compound  symmetry  method  remark  −ΔE for reaction with Fe(s) [eV atom⁻¹]
C$_2$OS$_2$U$_5$  R3m  DFT (r2SCAN)  the crystal is unstable  1.06